Calculated properties

Formula  Space group  System  Functional  Remark  Result
IrRhW₂  P4/mmm  (110) facet, film 5.8 angstroms in thickness  r²SCAN+SOC  -  DOS within ~0.2 eV of E_F 0.844 states/eV per atom
CSY₂  R3̄m  -  PBEsol  -  DOS within ~0.2 eV of E_F 0.096 states/eV per atom
CuO₃Ru  Pmmm  -  PBEsol  -  DOS within ~0.2 eV of E_F 0.602 states/eV per atom
Ga₃LaNi  I4̄m2  (100) facet, film 8.4 angstroms in thickness  HSE06  -  DOS within ~0.2 eV of E_F 0.311 states/eV per atom
Nb₃Zn₂  I4/mmm  -  HSE06  -  DOS within ~0.2 eV of E_F 0.530 states/eV per atom
MoTa₄W₅  P4/mmm  -  AM05  -  DOS within ~0.2 eV of E_F 0.537 states/eV per atom
BaGaZn  P6₃/mmc  -  PBEsol  -  DOS within ~0.2 eV of E_F 0.876 states/eV per atom; G_H 14.40 GPa; VRH Young's modulus 38.38 GPa; elastic constant C11 62.76 GPa; elastic constant C12 37.22 GPa; elastic constant C13 22.41 GPa
CoIr₄Ru₄  I4/mmm  -  vdW-DF2  -  DOS within ~0.2 eV of E_F 0.935 states/eV per atom
SrPdNiSi5  Imm2  -  MGGAC  -  DOS within ~0.2 eV of E_F 0.268 states/eV per atom
D022 TaNi3  I4/mmm  -  r²SCAN+SOC  -  DOS within ~0.2 eV of E_F 0.369 states/eV per atom; Fermi-surface average of v_F 4.450 10⁵ m/s
Al₃Co₂  P3̄m1  biaxially strained by +2% in the (112̄0) plane  LDA (VWN)  -  DOS within ~0.2 eV of E_F 0.808 states/eV per atom
Al₃AuRu₂  Cmmm  -  PBEsol  -  DOS within ~0.2 eV of E_F 0.206 states/eV per atom
GaRuU  P6̄2m  -  r2SCAN  -  DOS within ~0.2 eV of E_F 1.031 states/eV per atom; spin polarisation in the vicinity of the Fermi level 29.40 %; highest spin magnetic moment among all atomic sites 1.963 μB
SiSnSrZn₂  I4mm  -  HSE06  -  DOS within ~0.2 eV of E_F 0.185 states/eV per atom
TiW₄Zr  F4̄3m  -  HSE06  -  DOS within ~0.2 eV of E_F 0.284 states/eV per atom
GaNTi₂  R3̄m  shear strain of +2.25% between the [11̄00] and [0001] directions  LDA  -  DOS within ~0.2 eV of E_F 0.408 states/eV per atom; Fermi-surface average of v_F 3.366 10⁵ m/s; E_strained − E_unstrained 2.208 meV/atom; shear stress 2.577 GPa
FeV₂  P3̄m1  -  HSE06  -  DOS within ~0.2 eV of E_F 0.245 states/eV per atom; G_H 123.9 GPa; VRH Young's modulus 318.7 GPa; elastic constant C11 406.3 GPa; elastic constant C12 156.4 GPa; elastic constant C13 184.5 GPa
CdBi2O6  P-31m  -  WC  -  DOS within ~0.2 eV of E_F 0.351 states/eV per atom
MgZr2Mo  P4/mmm  -  r²SCAN+rVV10  -  DOS within ~0.2 eV of E_F 0.884 states/eV per atom; Fermi-surface average of v_F 3.436 10⁵ m/s
CuGeLa  P6̄m2  -  HSE06  -  DOS within ~0.2 eV of E_F 0.422 states/eV per atom; Fermi-surface average of v_F 2.800 10⁵ m/s
Fe₃Ta₂V  R3̄m  magnetic moments in a 120° arrangement  r2SCAN  -  DOS within ~0.2 eV of E_F 0.890 states/eV per atom; highest spin magnetic moment among all atomic sites 1.788 μB
AgAlGaRu  F4̄3m  -  OFR2  -  DOS within ~0.2 eV of E_F 0.481 states/eV per atom; Fermi-surface average of v_F 6.249 10⁵ m/s
AlCHf₄N₄  I4mm  -  r2SCAN  -  DOS within ~0.2 eV of E_F 0.196 states/eV per atom
Au₇Mn₂  P3̄1m  -  HSE06  not the ground state  DOS within ~0.2 eV of E_F 0.270 states/eV per atom; spin polarisation in the vicinity of the Fermi level -20.06 %; highest spin magnetic moment among all atomic sites 4.509 μB
PuOs2  Fd-3m  -  r2SCAN  doubtful  DOS within ~0.2 eV of E_F 1.687 states/eV per atom; spin polarisation in the vicinity of the Fermi level 49.37 %; highest spin magnetic moment among all atomic sites 4.745 μB
Au₂GaY₂  Cmmm  -  WC  -  DOS within ~0.2 eV of E_F 0.621 states/eV per atom
AuInSc₂  P4/mmm  -  HISS+SOC  -  DOS within ~0.2 eV of E_F 0.427 states/eV per atom; Fermi-surface average of v_F 5.730 10⁵ m/s
LaSc4  I4/mmm  -  PBEsol  -  DOS within ~0.2 eV of E_F 1.873 states/eV per atom
Hf2TiRu  P4/mmm  +1.5% biaxial strain in the (001) plane, other dimensions held  PBEsol  -  DOS within ~0.2 eV of E_F 1.371 states/eV per atom; Fermi-surface average of v_F 2.815 10⁵ m/s; E_strained − E_unstrained 7.369 meV/atom; mean biaxial stress (tension positive) 5.003 GPa
Cu₃La  R3̄m  -  LDA  -  DOS within ~0.2 eV of E_F 0.598 states/eV per atom; Fermi-surface average of v_F 4.331 10⁵ m/s
AgCu₄Pt₂  R3m  (112̄0) facet, film 6.7 angstroms in thickness  HSE06  -  DOS within ~0.2 eV of E_F 0.325 states/eV per atom
InPt₂Zr  Pmmm  -  r²SCAN+SOC  -  DOS within ~0.2 eV of E_F 0.521 states/eV per atom; Fermi-surface average of v_F 4.708 10⁵ m/s